- orthorhombic Cs$_2$BeSiS$_4$ (Fddd): r²SCAN+rVV10 unit cell volume (Z = 8) 1787 Å³, volume per atom 27.92 Å³
- monoclinic C$_7$H$_4$Cl$_2$O (P2$_1$): SevenNet-l3i5+D3(BJ) (machine-learned potential) (remark: doubtful: it relaxed to a cell whose proportions differ from the given one's by over 8%) unit cell volume 357.6 Å³, number of atoms in the cell 28, volume per atom 12.77 Å³
- HfCoH3 (Cmcm): r2SCAN unit cell volume 154.2 Å³, number of atoms in the cell 20
- NbV7S14 (P-3): r2SCAN unit cell volume 397.3 Å³, number of formula units Z 1
- SnTe (Pnma): rVV10 unit cell volume 272.8 Å³, number of atoms in the cell 8
- monoclinic TiO$_2$ (C2/m): r2SCAN unit cell volume (Z = 16) 571.2 Å³, volume per atom 11.90 Å³
- L12 CoPt$_3$: B3LYP unit cell volume 61.72 Å³, number of atoms in the cell 4
- rock-salt YSe: r²SCAN+rVV10 unit cell volume (Z = 4) 189.0 Å³